First-principles data

## VNi3(001) (I4/mmm)/LaCuO3(01-12) (R-3c) stack
r2SCAN+rVV10 results
work of separation: 6.31 J/m²
shortest distance across: 1.71 Å
contact potential: -1.55 eV

## AlGaAs2(100) (P-4m2) [zincblende (110)]/CeO2(110) (Fm-3m) stack
r2SCAN+rVV10 results
work of separation: 1.94 J/m²
shortest distance across: 1.77 Å
interface dipole: 1.76 eV

## TiAl(101) on Hf-ended SrHfO3(101) (orthorhombic perovskite structure)
r2SCAN+rVV10 results
remark: this method failed a lab check: a work of adhesion's change between two substrates
work of separation: 1.63 J/m²
work of adhesion (at most twice the metal's surface energy): 1.63 J/m²
contact angle: 102 degrees

## ZnAl2O4(110) (Fd-3m)/SnO2(100) (P4_2/mnm) stack
r2SCAN+rVV10 results
work of separation: 2.06 J/m²
shortest distance across: 1.78 Å
interface dipole: 0.05 eV

## stack of two MoCdTeO6 monolayers
r2SCAN+rVV10 results
work of separation: 0.549 J/m²
shear stiffness: 39.8 GPa/nm
gap between the layers' outermost nuclei: 1.224 Å

## BaTiO3(010) (Amm2)/GaAs(110) (F-43m) stack
r2SCAN+rVV10 results
work of separation: 1.14 J/m²
shortest distance across: 1.97 Å
interface dipole: -1.69 eV

## P-6m2 MoP(10-11) on C2/m Ga2O3(100)
r2SCAN+rVV10 results
remark: this method failed a lab check: work of separation
work of separation: 1.14 J/m²

## HfSiO4(100) (I4_1/amd)/Ca2GeO4(101) (Pnma) stack
r2SCAN+rVV10 results
work of separation: 1.77 J/m²
shortest distance across: 2.01 Å
interface dipole: 3.14 eV

## CaAg(001) (Cmcm)/FeCo(110) (Pm-3m) stack
r2SCAN+rVV10 results
work of separation: 2.35 J/m²
shortest distance across: 2.69 Å
contact potential: -1.83 eV

## TaRu(110) (P4/mmm)/Nb4O5(101) (P4_2/nmc) stack
r2SCAN+rVV10 results
work of separation: 3.61 J/m²
shortest distance across: 1.97 Å
contact potential: 1.41 eV

## Rh(111) (Fm-3m)/Cs2SnCl6(111) (Fm-3m) stack
r2SCAN+rVV10 results
remark: this method failed a lab check: work of separation
work of separation: 0.903 J/m²

## Au(111)/tetragonal zirconia-type ZrO2(001) interface
r2SCAN+rVV10 results
remark: this method failed a lab check: a work of adhesion's change between two substrates
work of separation: 0.56 J/m²
work of adhesion (at most twice the metal's surface energy): 0.56 J/m²
contact angle: 123 degrees

## PtSi(011) (Pnma)/Bi2O2Te(112) (I4/mmm) stack
r2SCAN+rVV10 results
remark: this method failed a lab check: work of separation
work of separation: 1.64 J/m²

## Nd2O2S(0001) (P-3m1)/CuInS2(101) (I-42d) stack
r2SCAN+rVV10 results
work of separation: 0.515 J/m²
shortest distance across: 2.17 Å
interface dipole: -1.19 eV

## CuAu3(110) (Pm-3m)/CuGaSe2(110) (I-42d) stack
r2SCAN+rVV10 results
remark: this method failed a lab check: work of separation
work of separation: 1.34 J/m²

## Si3Ge(110) (P-4m2) [diamond structure (100)]/ZnO(11-20) (P6_3mc) stack
r2SCAN+rVV10 results
work of separation: 2.71 J/m²
shortest distance across: 1.63 Å
interface dipole: -0.04 eV

## Ti(0001) (P6_3/mmc)/InGaO3(0001) (P6_3/mmc) stack
r2SCAN+rVV10 results
remark: this method failed a lab check: work of separation
work of separation: 4.49 J/m²

## R-3c InF3(01-12) on P-3m1 Ba5Ta4O15(0001)
r2SCAN+rVV10 results
work of separation: 0.298 J/m²
shortest distance across: 2.78 Å
interface dipole: -0.111 eV

## CuAl(001) (C2/m)/BaTiO3(100) (P4mm) stack
r2SCAN+rVV10 results
remark: this method failed a lab check: work of separation
work of separation: 2.32 J/m²

## LaBi(100) (Fm-3m)/NbPd3(101) (I4/mmm) stack
r2SCAN+rVV10 results
work of separation: 2.23 J/m²
shortest distance across: 2.71 Å
contact potential: -0.74 eV

## CaTe(100) (Fm-3m)/SrO(100) (Fm-3m) stack
r2SCAN+rVV10 results
work of separation: 0.478 J/m²
shortest distance across: 2.24 Å
interface dipole: 1.64 eV

## Ge(110) (Fd-3m)/GaP(110) (F-43m) stack
r2SCAN+rVV10 results
work of separation: 2.29 J/m²
shortest distance across: 2.35 Å

## HfTe3(001) (P2_1/m)/Al2O3(0001) (R-3c) stack
r2SCAN+rVV10 results
remark: this method failed a lab check: work of separation
work of separation: 0.465 J/m²

## ZrGe(010) (Pnma)/C(0001) (P6_3/mmc) stack
r2SCAN+rVV10 results
work of separation: 0.48 J/m²
shortest distance across: 2.93 Å
contact potential: -0.73 eV

## TiAl(101)/Ti2N(101) interface
r2SCAN+rVV10 results
work of separation: 3.14 J/m²
work of adhesion (at most twice the metal's surface energy): 3.14 J/m²
contact angle: 58 degrees
spacing: 1.99 Å

## Fm-3m TiN(100) on P63/mmc AlTi4N3(0001), fit 2
r2SCAN+rVV10 results
work of separation: 2.98 J/m²
shortest distance across: 2.14 Å
contact potential: -2.06 eV

## Pm-3m Ca3SnO(110) on Fm-3m CdF2(110)
r2SCAN+rVV10 results
work of separation: 2.06 J/m²
shortest distance across: 2.18 Å

## Fm-3m CsF(100) on P212121 BaGeO3(001)
r2SCAN+rVV10 results
work of separation: 0.386 J/m²
shortest distance across: 2.62 Å
interface dipole: -1.05 eV

## NbP(101) (I4_1md)/InP(110) (F-43m) stack
r2SCAN+rVV10 results
remark: this method failed a lab check: work of separation
work of separation: 1.70 J/m²

## Ti2AlC(0001) (P6_3/mmc)/Cu2WS4(001) (I-42m) stack
r2SCAN+rVV10 results
remark: this method failed a lab check: work of separation
work of separation: 2.88 J/m²

## Al(110) (Fm-3m)/Ca3PN(110) (Pm-3m) stack
r2SCAN+rVV10 results
remark: this method failed a lab check: work of separation
work of separation: 2.01 J/m²

## PtSe2(0001) (P-3m1)/TiO2(110) (P4_2/mnm) stack
r2SCAN+rVV10 results
remark: this method failed a lab check: work of separation
work of separation: 0.32 J/m²